DFT results

Al<sub>2</sub>LaO<sub>6</sub>Y (space group P4/mmm, no. 123) by SevenNet-0 (machine-learned potential) → volume of the conventional unit cell 106.8 Å³, number of atoms in the cell 10, volume per atom 10.68 Å³
VZr (space group Pm-3m, no. 221) by MACE-MPA-0 (machine-learned potential) → volume of the conventional unit cell (Z = 1) 37.02 Å³
Ba<sub>2</sub>HfMoO<sub>6</sub> (space group I4/mmm, no. 139) by r2SCAN+U → volume of the conventional unit cell 282.2 Å³, number of formula units Z 2
SnGe2C (space group P3m1) by r2SCAN+rVV10 → volume of the conventional unit cell 167.3 Å³, number of formula units Z 2
Cd<sub>2</sub>Hf<sub>2</sub>Pt<sub>3</sub> (space group Cm, no. 8) by PBEsol (remark: doubtful: it relaxed to a cell whose proportions differ from the given one's by over 8%) → volume of the conventional unit cell 261.7 Å³, number of atoms in the cell 14
C<sub>2</sub>HfTa (space group R-3m, no. 166) by SevenNet-l3i5 (machine-learned potential) → volume of the conventional unit cell (hexagonal axes) 142.0 Å³, number of formula units Z 3
FNa<sub>3</sub>S (space group Pnma, no. 62) by r²SCAN → volume of the conventional unit cell (20 atoms) 342.6 Å³, volume per atom 17.13 Å³
Rb2MoWCl12 (space group R-3m) by SevenNet-0 (machine-learned potential) (remark: doubtful: it relaxed to a cell whose proportions differ from the given one's by over 8%) → volume of the conventional unit cell (hexagonal axes) 1535 Å³, number of atoms in the cell 48
Mn<sub>3</sub>O<sub>5</sub> (space group P-1, no. 2) by r2SCAN+U → volume of the conventional unit cell (Z = 2) 165.4 Å³, volume per atom 10.34 Å³
Li<sub>2</sub>O<sub>2</sub>Sr (space group I4<sub>1</sub>/amd, no. 141) by rigid-ion Morse (force field) → volume of the conventional unit cell (20 atoms) 277.5 Å³
F<sub>3</sub>Na<sub>3</sub>O<sub>3</sub>W (space group R3, no. 146) by r2SCANh → volume of the conventional unit cell (hexagonal axes) 392.0 Å³, number of atoms in the cell 30
KHgAu(CN)₃ (space group C2/m) by PBEsol → volume of the conventional unit cell 718.2 Å³, number of formula units Z 4
CScSnZr (space group P6<sub>3</sub>mc, no. 186) by PBEsol → volume of the conventional unit cell (Z = 2) 141.1 Å³
AlB2-type NbB2 (space group P6/mmm) by PBEsol → volume of the conventional unit cell (3 atoms) 27.28 Å³
In<sub>9</sub>Ni<sub>4</sub>Sm<sub>11</sub> (space group Cmmm, no. 65) by r²SCAN → volume of the conventional unit cell (Z = 2) 1191 Å³
C<sub>13</sub>H<sub>21</sub>NO<sub>4</sub>S (space group C2, no. 5) by r2SCAN+rVV10 → volume of the conventional unit cell (Z = 4) 1245 Å³
HfPt<sub>3</sub>S<sub>8</sub> (space group P-3m1, no. 164) by optB88-vdW → volume of the conventional unit cell (Z = 1) 239.9 Å³
C<sub>10</sub>H<sub>8</sub>As<sub>3</sub>O<sub>6</sub>Nb (space group C2, no. 5) by r2SCAN+D3(BJ) → volume of the conventional unit cell (56 atoms) 758.2 Å³
AlCLa<sub>3</sub> (space group Pm-3m, no. 221) by OFR2 → volume of the conventional unit cell (Z = 1) 137.7 Å³
N<sub>2</sub>WZr (space group C2/m, no. 12) by r²SCAN → volume of the conventional unit cell 177.1 Å³, number of formula units Z 4
Cl<sub>4</sub>CuLi (space group P2<sub>1</sub>/c, no. 14) by r2SCAN+rVV10 → volume of the conventional unit cell 243.5 Å³, number of formula units Z 2
Hf<sub>5</sub>MnRh<sub>4</sub> (space group P4/mmm, no. 123) by PET-OMat-S (machine-learned potential) → volume of the conventional unit cell (Z = 1) 170.2 Å³
Ag2GaAlO4 (space group P-6m2) by PBE → volume of the conventional unit cell 191.3 Å³, number of formula units Z 2, volume per atom 11.96 Å³
F<sub>4</sub>PbSr (space group P4/mmm, no. 123) by PBEsol → volume of the conventional unit cell (Z = 1) 99.10 Å³, volume per atom 16.52 Å³